Computed values

intermetallic NiPd₄Cu₃ (space group Im3̄m, No. 229) by r2SCAN -> magnetization M 0.00 μB per atom
MnAl2Te4 (space group I-42m) by r2SCAN+rVV10 -> F_vib including zero-point energy at 50 K 28 meV atom⁻¹, F_vib including zero-point energy at 100 K 22 meV atom⁻¹, F_vib including zero-point energy at 200 K -1 meV atom⁻¹, F_vib including zero-point energy at 298 K -36 meV atom⁻¹, F_vib including zero-point energy at 600 K -185 meV atom⁻¹, F_vib including zero-point energy at 1000 K -441 meV atom⁻¹
Lu₃Y₃MoAs₂ (lutetium yttrium molybdenum arsenide) (space group P6̄2m, No. 189) by PBEsol -> atomic volume 23.6 Å³ per atom
glassy tin gallium zinc aluminum oxide (Sn₀.₃₉Ga₀.₂₂Zn₀.₂₂Al₀.₁₇O₁.₅₈₅) by r2SCAN+rVV10 (remark: a learned potential made the glass) -> harmonic phonon specific heat at 500 K 0.538 J g⁻¹ K⁻¹, harmonic phonon specific heat at 600 K 0.557 J g⁻¹ K⁻¹
ZrSn₂O₆ (zirconium tin oxide) (space group P3̄1m, No. 162) by rigid-ion Morse (force field) -> Voigt–Reuss–Hill shear modulus 121.7 GPa, E_VRH 308.8 GPa, C11 392.9 GPa, C12 148.8 GPa, C13 165.9 GPa, C33 280.4 GPa
4Hc-TaSe₂ (space group P6₃mc, No. 186) by r2SCAN, with independent particles -> film extinction coefficient at 365 nm 1.23, 365 nm refractive index (RI) of the film 3.31
La₂Se₃ (lanthanum selenide) (space group P3̄m1, No. 164) by r2SCAN+SOC -> hole-band spin splitting 0.00 meV, linear spin-splitting coefficient for holes 0.00 eV Å, conduction-band spin splitting Δc 0.00 meV, conduction-band spin-splitting constant α 0.00 eV Å
NdNiGe₃ (neodymium nickel germanide) (space group Cmmm, No. 65) by r2SCAN -> bulk modulus B 103 GPa
V2Cl3F (space group C2/m) by r2SCAN+U+rVV10 -> hole density-of-states effective mass 18 m₀, effective DOS Nv (T = 300 K) 1.9e+21 per cm³, energy offset ΔE to the next same-spin valence band 0.05 eV
MoReS4 (space group Pm), sheet, 1 layer by r2SCAN+D3(BJ) -> cleavage energy Ecl 0.45 J m⁻²
MnNi₆As (manganese nickel arsenide) (space group P4/mmm, No. 123) by r2SCAN (remark: metallic, and in good metals electrons carry most of the heat) -> bulk-to-shear modulus ratio 2.17, longitudinal speed of sound 5.87 km s⁻¹, vt 3.14 km s⁻¹, vm 3.50 km s⁻¹, Debye temp. 466 K, minimum lattice contribution to the thermal conductivity 1.3 W/mK
Mn₇Si₃O₁₄ (space group P2₁, No. 4) by HSE06 -> maximum phonon frequency ω_max at Γ (HSE06, no NAC) 978 cm-1, maximum IR mode intensity calculated with HSE06 1521 km/mol per formula unit, summed intensity of all IR-active modes per unit volume with the HSE06 hybrid functional 59.62 km/mol per Å³, HSE06 IR intensity ratio I_max/ΣI 9 %, HSE06 frequency of the most intense IR mode 889 cm-1
Hf3NiCu2 (space group Cmmm) by r2SCAN -> free-carrier plasma frequency 4.22 eV, root mean square (RMS) electron velocity on the Fermi surface 3.32 ×10⁵ m/s, resistivity–mean free path product (ρλ) 10.1 ×10⁻¹⁶ Ω m², minimum plasma frequency 4.14 eV, max. plasma freq. 4.34 eV, resistivity–mean free path product along the best axis 9.53 ×10⁻¹⁶ Ω m²
LuCu₂O₄ (lutetium copper oxide) (space group I4₁/a, No. 88), (101) surface plane, outermost layer O, subsurface LuO, from the bulk band edges by HSE06 -> conduction band minimum below the vacuum level 4.69 eV
Zr2MnGe2 (space group P4/mbm) by r2SCAN -> reflectance (λ = 450 nm) 44 %, reflectance (λ = 550 nm) 46 %, reflectance (λ = 633 nm) 48 %, reflectance (λ = 650 nm) 48 %
AlTi₄N₃ (aluminum titanium nitride) (space group P6₃/mmc, No. 194) by linear response in r2SCAN -> r2SCAN e-ph coupling parameter λ (incl. SOC correction, if any) 0.12
La6C2NF3 (space group C2/m) by r2SCAN -> imaginary part of the dielectric constant due to interband transitions at 0.5 eV 29, imaginary part of the dielectric constant due to interband transitions at 0.75 eV 12, imaginary part of the dielectric constant due to interband transitions at 1 eV 17, imaginary part of the dielectric constant due to interband transitions at 1.25 eV 7.7, imaginary part of the dielectric constant due to interband transitions at 1.5 eV 3.4, imaginary part of the dielectric constant due to interband transitions at 2 eV 3.1
Ba2Au2Bi (space group Immm) by r2SCAN+rVV10 -> particle elongation (Gibbs–Wulff construction) 1.01, flatness of the equilibrium crystal shape 1.21, relative area of the most exposed facet family in the Wulff construction 36 %, average surface energy of the equilibrium crystal shape 0.61 J m⁻², nanoparticle formation energy (size 5 nm) -0.720 eV/atom, sphericity of the Wulff shape 0.95
TaSeO₅ (space group P1, No. 1) by r2SCAN -> atomic volume 15.5 Å³ per atom
KGa2Ge (space group P4/nmm) by r2SCAN+rVV10 -> E_form -0.21 eV/atom
BiIrO₄ (bismuth iridium oxide) (space group C2/c, No. 15) by HSE06 -> effective mass of electrons 1.50 m₀
C₃₀H₃₆Br₂N₂O₄ (space group P1̄, No. 2), pressurized to 1.5 GPa by HSE06+D3(BJ) (remark: doubtful) -> directionally averaged hole effective mass (harmonic mean) 2.078 m₀
Mg₂MnBr₆ (magnesium manganese bromide) (space group P3̄1m, No. 162) by r2SCAN+U+rVV10 -> energy offset ΔE to the next same-spin valence band 0.00 eV
Nd₃CoAlS₇ (neodymium cobalt aluminum sulfide) (space group P6₃, No. 173) by r2SCAN (remark: 4f levels left out; 4f moments left out) -> ∂Eg/∂p -48.9 meV/GPa, theoretical slope of Eg versus the natural logarithm of volume 3.09 eV, theoretical hydrostatic deformation potential of the lowest direct gap (dE/d ln V) 3.09 eV, volume dependence of the magnetic moment, ∂ln m/∂ln V -0.01, incompressibility K 63.2 GPa
BaS₃ (barium sulfide) (space group P2₁2₁2, No. 18), (010) surface plane, outermost layer a half-occupied layer of S, subsurface S by r2SCAN+rVV10 -> specific surface energy 0.46 J m⁻²
CaSc₂ZrO₆ (calcium scandium zirconium oxide) (space group R3, No. 146) by r2SCAN -> elastic stiffness constant C15 7.7 GPa
Fm-3m NbN(100) on P63/mmc SrAgP(10-14) by r2SCAN+rVV10 with HSE06 band edges (remark: this method failed a lab check: a barrier's change between two metals on one substrate) -> Schottky barrier Φn 0.88 eV, Schottky barrier Φp 0.06 eV
intermetallic Ta₂Fe₃Sn (space group P6₃/mmc, No. 194) by r2SCAN -> Ta 5d orbital occupancy per atom 4.1, mean energy of the filled tantalum 5d states measured from the Fermi level -2.22 eV, Fe 3d orbital occupancy per atom 6.7, mean energy of the filled iron 3d states measured from the Fermi level -2.69 eV, Sn 5s orbital occupancy per atom 1.3, mean energy of the filled tin 5s states measured from the Fermi level -9.03 eV
RuSbS (space group P21/c) by HSE06+SOC -> electrical conductivity per relaxation time σ/τ of the undoped material at 900 K 0.0012 ×10¹⁸ per Ω m s
TiSi4C5 (space group R3m), +1% uniaxial strain along [1-100] by GFN1-xTB (tight binding) -> atomic volume 11.4 Å³ per atom
Tl4NpO5 (space group I4/m) by r2SCAN+rVV10 -> shear modulus μ 21 GPa, elastic modulus (E) 54 GPa
Fe₅W(PO₄)₆ (space group P1, No. 1) by r2SCAN+U -> electric field gradient Vzz at W -34.3 ×10²¹ V/m², EFG asymmetry parameter η at the W site 0.11